## Co₂NiPd (space group P4/nmm, #129)
r2SCAN meta-GGA results
plasma frequency: 6.35 eV
rms Fermi velocity: 4.85 ×10⁵ m/s
resistivity times mean free path: 7.75 ×10⁻¹⁶ Ω m²
lowest plasma frequency: 5.59 eV
highest plasma frequency: 6.70 eV
resistivity times mean free path along best axis: 6.27 ×10⁻¹⁶ Ω m²

## Nb₄AlSnC₂ (space group P-6m2, #187)
r2SCAN meta-GGA results
plasma frequency: 4.67 eV
rms Fermi velocity: 5.21 ×10⁵ m/s
resistivity times mean free path: 13.3 ×10⁻¹⁶ Ω m²
lowest plasma frequency: 1.99 eV
highest plasma frequency: 5.54 eV
resistivity times mean free path along best axis: 9.68 ×10⁻¹⁶ Ω m²

## Ce₃Mg₂Pt₃Ga (space group Amm2, #38)
r2SCAN meta-GGA results
plasma frequency: 2.64 eV
rms Fermi velocity: 2.17 ×10⁵ m/s
lowest plasma frequency: 2.02 eV
highest plasma frequency: 3.37 eV

## Ca₂BiO₄ (space group Pbam, #55)
r2SCAN meta-GGA results
plasma frequency: 1.88 eV
rms Fermi velocity: 2.52 ×10⁵ m/s
resistivity times mean free path: 36.6 ×10⁻¹⁶ Ω m²
lowest plasma frequency: 1.43 eV
highest plasma frequency: 2.37 eV
resistivity times mean free path along best axis: 22.9 ×10⁻¹⁶ Ω m²

## RuPdAl2 (space group Fm-3m)
r2SCAN meta-GGA results
plasma frequency: 4.99 eV
rms Fermi velocity: 5.96 ×10⁵ m/s
resistivity times mean free path: 14.6 ×10⁻¹⁶ Ω m²

## Ca₃Co₂Ge₇ (space group Cmmm, #65)
r2SCAN meta-GGA results
plasma frequency: 3.64 eV
rms Fermi velocity: 4.40 ×10⁵ m/s
resistivity times mean free path: 17.3 ×10⁻¹⁶ Ω m²
lowest plasma frequency: 2.07 eV
highest plasma frequency: 4.22 eV
resistivity times mean free path along best axis: 12.6 ×10⁻¹⁶ Ω m²

## TiTa₆Rh (space group Amm2, #38)
r2SCAN meta-GGA results
plasma frequency: 5.83 eV
rms Fermi velocity: 5.05 ×10⁵ m/s
resistivity times mean free path: 7.77 ×10⁻¹⁶ Ω m²
lowest plasma frequency: 5.67 eV
highest plasma frequency: 6.11 eV
resistivity times mean free path along best axis: 6.82 ×10⁻¹⁶ Ω m²

## GaHfS (space group P4/nmm)
r2SCAN meta-GGA results
plasma frequency: 4.88 eV
rms Fermi velocity: 6.31 ×10⁵ m/s
resistivity times mean free path: 17.2 ×10⁻¹⁶ Ω m²
lowest plasma frequency: 1.41 eV
highest plasma frequency: 5.89 eV
resistivity times mean free path along best axis: 12.2 ×10⁻¹⁶ Ω m²

## Fe₄ZnC (space group C2/c, #15)
r2SCAN meta-GGA results
plasma frequency: 3.11 eV
rms Fermi velocity: 2.57 ×10⁵ m/s
resistivity times mean free path: 15.9 ×10⁻¹⁶ Ω m²
lowest plasma frequency: 3.08 eV
highest plasma frequency: 3.18 eV
resistivity times mean free path along best axis: 14.8 ×10⁻¹⁶ Ω m²

## MgPd2Ga2 (space group P4/mbm)
r2SCAN meta-GGA results
plasma frequency: 5.06 eV
rms Fermi velocity: 9.26 ×10⁵ m/s
resistivity times mean free path: 18.5 ×10⁻¹⁶ Ω m²
lowest plasma frequency: 4.78 eV
highest plasma frequency: 5.57 eV
resistivity times mean free path along best axis: 14.7 ×10⁻¹⁶ Ω m²

## Nb₃V₂B₆ (space group Cmmm, #65)
r2SCAN meta-GGA results
plasma frequency: 4.51 eV
rms Fermi velocity: 5.02 ×10⁵ m/s
resistivity times mean free path: 12.7 ×10⁻¹⁶ Ω m²
lowest plasma frequency: 4.11 eV
highest plasma frequency: 4.82 eV
resistivity times mean free path along best axis: 11.6 ×10⁻¹⁶ Ω m²

## Ti₃IrO (space group I4/mcm, #140)
r2SCAN meta-GGA results
plasma frequency: 2.86 eV
rms Fermi velocity: 2.85 ×10⁵ m/s
resistivity times mean free path: 18.9 ×10⁻¹⁶ Ω m²
lowest plasma frequency: 2.44 eV
highest plasma frequency: 3.55 eV
resistivity times mean free path along best axis: 12.5 ×10⁻¹⁶ Ω m²

## Sc₂Pd₂Ga (space group C2/c, #15)
r2SCAN meta-GGA results
plasma frequency: 2.53 eV
rms Fermi velocity: 2.70 ×10⁵ m/s
resistivity times mean free path: 22.9 ×10⁻¹⁶ Ω m²
lowest plasma frequency: 2.27 eV
highest plasma frequency: 2.80 eV
resistivity times mean free path along best axis: 20.6 ×10⁻¹⁶ Ω m²

## GdRh3B (space group Pm-3m)
r2SCAN meta-GGA results
plasma frequency: 3.53 eV
rms Fermi velocity: 3.99 ×10⁵ m/s
resistivity times mean free path: 18.4 ×10⁻¹⁶ Ω m²
spin polarisation of current: 31 %

## Ba2RhInN (space group P4/mmm)
r2SCAN+rVV10 results
plasma frequency: 3.33 eV
rms Fermi velocity: 4.35 ×10⁵ m/s
resistivity times mean free path: 21.1 ×10⁻¹⁶ Ω m²
lowest plasma frequency: 3.05 eV
highest plasma frequency: 3.82 eV
resistivity times mean free path along best axis: 15.9 ×10⁻¹⁶ Ω m²

## La2AlSn2 (space group C2/m)
r2SCAN meta-GGA results
plasma frequency: 1.67 eV
rms Fermi velocity: 3.46 ×10⁵ m/s
resistivity times mean free path: 64.8 ×10⁻¹⁶ Ω m²
lowest plasma frequency: 1.34 eV
highest plasma frequency: 1.92 eV
resistivity times mean free path along best axis: 51.5 ×10⁻¹⁶ Ω m²

## CrNi₆Cu (space group P4/mmm, #123)
r2SCAN meta-GGA results
plasma frequency: 3.80 eV
rms Fermi velocity: 2.59 ×10⁵ m/s
resistivity times mean free path: 11.5 ×10⁻¹⁶ Ω m²
lowest plasma frequency: 2.53 eV
highest plasma frequency: 4.29 eV
resistivity times mean free path along best axis: 9.30 ×10⁻¹⁶ Ω m²

## Pa₃Ni₄Si₄ (space group Immm, #71)
r2SCAN meta-GGA results
plasma frequency: 2.05 eV
rms Fermi velocity: 1.84 ×10⁵ m/s
resistivity times mean free path: 23.2 ×10⁻¹⁶ Ω m²
lowest plasma frequency: 1.92 eV
highest plasma frequency: 2.25 eV
resistivity times mean free path along best axis: 19.7 ×10⁻¹⁶ Ω m²

## VCr₃ (space group Cmcm, #63)
r2SCAN meta-GGA results
plasma frequency: 4.51 eV
rms Fermi velocity: 4.26 ×10⁵ m/s
resistivity times mean free path: 11.7 ×10⁻¹⁶ Ω m²
lowest plasma frequency: 4.30 eV
highest plasma frequency: 4.86 eV
resistivity times mean free path along best axis: 9.85 ×10⁻¹⁶ Ω m²

## Ti₂Ni₉Sb (space group P4/mmm, #123)
r2SCAN meta-GGA results
plasma frequency: 2.01 eV
rms Fermi velocity: 2.21 ×10⁵ m/s
resistivity times mean free path: 28.9 ×10⁻¹⁶ Ω m²
lowest plasma frequency: 1.52 eV
highest plasma frequency: 2.21 eV
resistivity times mean free path along best axis: 23.7 ×10⁻¹⁶ Ω m²

## Mg₃Ni₂Cu (space group Cmmm, #65)
r2SCAN meta-GGA results
plasma frequency: 6.06 eV
rms Fermi velocity: 6.69 ×10⁵ m/s
resistivity times mean free path: 9.60 ×10⁻¹⁶ Ω m²
lowest plasma frequency: 4.88 eV
highest plasma frequency: 6.67 eV
resistivity times mean free path along best axis: 8.17 ×10⁻¹⁶ Ω m²

## Fe₃AuO (space group Cmcm, #63)
r2SCAN meta-GGA results
plasma frequency: 4.05 eV
rms Fermi velocity: 4.74 ×10⁵ m/s
resistivity times mean free path: 17.5 ×10⁻¹⁶ Ω m²
lowest plasma frequency: 3.03 eV
highest plasma frequency: 4.97 eV
resistivity times mean free path along best axis: 13.6 ×10⁻¹⁶ Ω m²

## Sr₂YZn₆ (space group P6/mmm, #191)
r2SCAN meta-GGA results
plasma frequency: 4.94 eV
rms Fermi velocity: 5.52 ×10⁵ m/s
resistivity times mean free path: 12.3 ×10⁻¹⁶ Ω m²
lowest plasma frequency: 4.67 eV
highest plasma frequency: 5.44 eV
resistivity times mean free path along best axis: 10.0 ×10⁻¹⁶ Ω m²

## La₃Cu₂Al₄ (space group C2/m, #12)
r2SCAN meta-GGA results
plasma frequency: 2.93 eV
rms Fermi velocity: 3.49 ×10⁵ m/s
resistivity times mean free path: 22.2 ×10⁻¹⁶ Ω m²
lowest plasma frequency: 2.55 eV
highest plasma frequency: 3.46 eV
resistivity times mean free path along best axis: 16.2 ×10⁻¹⁶ Ω m²

## Y2PtTe (space group R-3m)
r2SCAN+rVV10 results
plasma frequency: 2.99 eV
rms Fermi velocity: 3.80 ×10⁵ m/s
resistivity times mean free path: 24.4 ×10⁻¹⁶ Ω m²
lowest plasma frequency: 2.74 eV
highest plasma frequency: 3.45 eV
resistivity times mean free path along best axis: 19.0 ×10⁻¹⁶ Ω m²

## YAuSi₃ (space group P2/m, #10)
r2SCAN meta-GGA results
plasma frequency: 3.66 eV
rms Fermi velocity: 6.31 ×10⁵ m/s
resistivity times mean free path: 24.9 ×10⁻¹⁶ Ω m²
lowest plasma frequency: 2.18 eV
highest plasma frequency: 4.35 eV
resistivity times mean free path along best axis: 17.0 ×10⁻¹⁶ Ω m²

## Ti₃In₂Ga (space group Cmmm, #65)
r2SCAN meta-GGA results
plasma frequency: 3.17 eV
rms Fermi velocity: 3.68 ×10⁵ m/s
resistivity times mean free path: 19.9 ×10⁻¹⁶ Ω m²
lowest plasma frequency: 1.93 eV
highest plasma frequency: 3.73 eV
resistivity times mean free path along best axis: 14.2 ×10⁻¹⁶ Ω m²

## Ca₃Ir₂Sn₄ (space group C2/m, #12)
r2SCAN meta-GGA results
plasma frequency: 3.03 eV
rms Fermi velocity: 4.70 ×10⁵ m/s
resistivity times mean free path: 26.5 ×10⁻¹⁶ Ω m²
lowest plasma frequency: 2.25 eV
highest plasma frequency: 3.78 eV
resistivity times mean free path along best axis: 17.8 ×10⁻¹⁶ Ω m²

## Sc5Ni2As (space group I4/mcm)
r2SCAN meta-GGA results
plasma frequency: 1.67 eV
rms Fermi velocity: 2.07 ×10⁵ m/s
resistivity times mean free path: 40.8 ×10⁻¹⁶ Ω m²
lowest plasma frequency: 1.53 eV
highest plasma frequency: 1.92 eV
resistivity times mean free path along best axis: 31.8 ×10⁻¹⁶ Ω m²

## Ho₂Fe₂Si₂C (space group C2/m, #12)
r2SCAN meta-GGA results
plasma frequency: 1.56 eV
rms Fermi velocity: 2.12 ×10⁵ m/s
resistivity times mean free path: 47.5 ×10⁻¹⁶ Ω m²
lowest plasma frequency: 1.26 eV
highest plasma frequency: 1.75 eV
resistivity times mean free path along best axis: 37.4 ×10⁻¹⁶ Ω m²

## CaInSn₄ (space group Cmmm, #65)
r2SCAN meta-GGA results
plasma frequency: 6.45 eV
rms Fermi velocity: 9.36 ×10⁵ m/s
resistivity times mean free path: 11.8 ×10⁻¹⁶ Ω m²
lowest plasma frequency: 4.55 eV
highest plasma frequency: 7.47 eV
resistivity times mean free path along best axis: 9.07 ×10⁻¹⁶ Ω m²

## LaRh₆As₄ (space group P-6m2, #187)
r2SCAN meta-GGA results
plasma frequency: 2.73 eV
rms Fermi velocity: 2.90 ×10⁵ m/s
resistivity times mean free path: 21.0 ×10⁻¹⁶ Ω m²
lowest plasma frequency: 2.59 eV
highest plasma frequency: 2.98 eV
resistivity times mean free path along best axis: 18.4 ×10⁻¹⁶ Ω m²